We ran r²SCAN+rVV10 on NdAgGa3 (space group #107) (remark: 4f moments left out) and found that its total magnetic moment is 0.00 μB per formula unit. We ran r²SCAN+rVV10 on CoNi3Se4 (space group P-43m) and found that its total spin moment is 1.40 μB per formula unit. We ran r²SCAN+rVV10 on AgSb2Se3Cl (space group #12) and found that its total spin moment is 0.00 μB per formula unit. When CoAl5Te3O18 (space group #35) is calculated with DFT-r2SCAN, the total spin moment is 0.00 μB per formula unit. We ran DFT-r2SCAN on LaTiGe (space group #139) and found that its magnetic moment is 2.0 μB per formula unit. We ran mBEEF on NiCoS2 (space group #115) and found that its net magnetic moment is 0.23 μB/formula unit. We ran DFT-PBE on Ru2Co4InAl (space group #166) (remark: another spin order may be lower) and found that its total spin moment is 8.65 μB per formula unit. We ran r²SCAN+D3(BJ)-ATM on Ca2RuZnO6 (space group #87) (remark: another spin order may be lower) and found that its total magnetic moment is 2.0 μB/formula unit. We ran DFT-r2SCAN on CdBeTe2 (space group I-42d) and found that its magnetic moment is 0.00 μB/formula unit. When EuZrSe3 (space group Pnma) is calculated with DFT-r2SCAN, the magnetic moment is 0.00 μB/formula unit. When LiAg2SbSeS3 (space group #8) is calculated with r²SCAN+rVV10, the magnetic moment per formula unit is 0.00 μB. When Hf6V2Ge (space group #140) is calculated with DFT-r2SCAN, the total magnetic moment is 0.00 μB per formula unit. We ran DFT-r2SCAN on YCu3P2 (space group P-3m1) and found that its magnetic moment is 0.00 μB per formula unit. We ran DFT-r2SCAN on Ba4HfIr3O12 (space group R-3m) and found that its total spin moment per formula unit is 0.83 μB. We ran r²SCAN+rVV10 on SrAl2H2 (space group #164) and found that its total magnetic moment is 0.00 μB/formula unit. We ran DFT-r2SCAN on Ce2MgSn4Bi (space group I4/mmm) and found that its magnetic moment is 0.00 μB/formula unit.